Calculated properties

- Mg2SnGeN4 (Pmn21): TASK calculated excess of the least direct gap over the band gap in TASK 0.00 eV
- ordered Mg0.75Cd0.25Se (P-43m): TASK calculated excess of the least direct gap over the band gap in TASK 0.00 eV
- Ba2BrF7Zn2 (P21/m): TASK calculated excess of the least direct gap over the band gap in TASK 0.04 eV
- BeCdS2 (I-42d): TASK calculated excess of the least direct gap over the band gap in TASK 0.00 eV
- Al6GaSb7 (P63): TASK calculated excess of the least direct gap over the band gap in TASK 0.00 eV